Simulation summary

DFT-r2SCAN predicts that YSc2As3 in P-3m1, no. 164 has an incompressibility of 88 GPa. DFT-r2SCAN gives Y3In in P63/mmc an incompressibility of 51 GPa. DFT-r2SCAN predicts that MnCoGa in P-3m1, no. 164 has an incompressibility of 128 GPa. DFT-r2SCAN predicts that Ta2Os6B in Fm-3m, no. 225 has an incompressibility of 353 GPa. DFT-r2SCAN gives Cs2Ni3S4 in Fmmm, no. 69 an incompressibility of 25 GPa. DFT-r2SCAN predicts that Ta15Ru in Pm-3m has an incompressibility of 211 GPa. DFT-r2SCAN predicts that CsYSe4 in P4/nbm, no. 125 has an incompressibility of 37 GPa. DFT-PBEsol predicts that KAlH2 in Cmcm, no. 63 has an incompressibility of 20 GPa.